Crystal, Symmetry, Functional, Result
Ta2Cr3NbC6, "Pmmm, no. 47", DFT-PBEsol, volume of the conventional unit cell 119.9 Å³; number of atoms in the cell 12
Ga2Al3As5, "R3m, no. 160", r²SCAN+D3(BJ), unit-cell volume (hexagonal axes) 675.6 Å³; number of formula units Z 3
Pa3Sb4, "I-43d, no. 220", DFT-r2SCAN, conventional cell volume 764.7 Å³; number of atoms in the cell 28
ZnHg3S4, P-43m, PBE+D3, unit cell volume 192.7 Å³; number of atoms in the cell 8
TaW2Au, "P4/nmm, no. 129", DFT-r2SCAN, conventional cell volume 133.0 Å³; number of atoms in the cell 8; volume per atom 16.63 Å³
HgMo3Te2Se4, "P-6m2, no. 187", r²SCAN+rVV10, unit cell volume 240.9 Å³; number of atoms in the cell 10
Na2TaNbO6, "P4mm, no. 99", DFT-PBE, unit-cell volume 126.8 Å³; number of formula units Z 1; volume per atom 12.68 Å³
cubic CsPbBr3, -, DFT-PBE, unit-cell volume 216.7 Å³; number of formula units Z 1
Ba2P2TeO9, P-1, DFT-r2SCAN, cell volume (28 atoms) 430.9 Å³; volume per atom 15.39 Å³
ordered PbHf0.5Ti0.5O3, "I4mm, no. 107", DFT-r2SCAN, conventional cell volume (20 atoms) 267.6 Å³
ScIrCoGe, "F-43m, no. 216", DFT-r2SCAN, unit cell volume 230.9 Å³; number of formula units Z 4
γ-MnO(OH), P21/c, DFT-r2SCAN, unit-cell volume 135.2 Å³; number of atoms in the cell 16; volume per atom 8.450 Å³
Cu2HgAl2S5, "Cc, no. 9", MACE-MPA-0 (machine-learned potential), conventional cell volume 827.9 Å³; number of formula units Z 4; volume per atom 20.70 Å³
CsKAgSbCl6, P42/mmc, DFT-PBEsol, conventional cell volume (20 atoms) 584.4 Å³
CaNi4P3, "Pnma, no. 62", DFT-r2SCAN, unit cell volume 449.0 Å³; number of formula units Z 4
K2LiWCl6, Fm-3m, r²SCAN+rVV10, unit cell volume (40 atoms) 956.8 Å³
TaZr3C2N2, "P-6m2, no. 187", DFT-r2SCAN, cell volume 96.15 Å³; number of atoms in the cell 8; volume per atom 12.02 Å³
In3B2P2As3, "R3m, no. 160", DFT-r2SCAN, unit cell volume (hexagonal axes) 643.1 Å³; number of atoms in the cell 30
KSn2Se4, "Cm, no. 8", DFT-PBEsol, volume of the unit cell (28 atoms) 899.5 Å³
wilkmanite (Ni3Se4), -, PET-OMAD-S (machine-learned potential), unit-cell volume (Z = 2) 223.6 Å³
BF2, "P21/c, no. 14", HSE06+D3, unit-cell volume (Z = 4) 163.8 Å³; volume per atom 13.65 Å³
MnOAt2, "C2/m, no. 12", r²SCAN+U+rVV10, conventional cell volume 478.6 Å³; number of atoms in the cell 16
Zr2Mo3C5, "P63/mmc, no. 194", DFT-r2SCAN, unit cell volume 223.6 Å³; number of formula units Z 2; volume per atom 11.18 Å³
YBe3Al2, "Cmmm, no. 65", DFT-r2SCAN, conventional cell volume (12 atoms) 170.6 Å³
rocksalt ZrC, "Fm-3m, no. 225", DFT (LDA), conventional cell volume 99.52 Å³; number of atoms in the cell 8
LaAl2Ge2, "P-3m1, no. 164", revTPSS, cell volume (Z = 1) 110.9 Å³
Pb4Se3S, "Pm-3m, no. 221", MACE-MPA-0 (machine-learned potential), volume of the unit cell 236.4 Å³; number of formula units Z 1
RuO2, P42/mnm, GFN1-xTB (tight binding), cell volume V 63.31 Å³; number of formula units Z 2
LaLiAuAg, "R3m, no. 160", DFT-HSE06, "conventional cell volume (hexagonal axes, 12 atoms) 273.5 Å³"
Ba2Sr2SiGe, "P-4m2, no. 115", DFT-PBEsol, cell volume V 231.7 Å³; number of formula units Z 1
KSc30Se45, "C2/m, no. 12", DFT-r2SCAN, cell volume V 4058 Å³; number of atoms in the cell 152
FeMo, "Pm-3m, no. 221", EAM (force field), conventional cell volume 27.28 Å³; number of formula units Z 1; volume per atom 13.64 Å³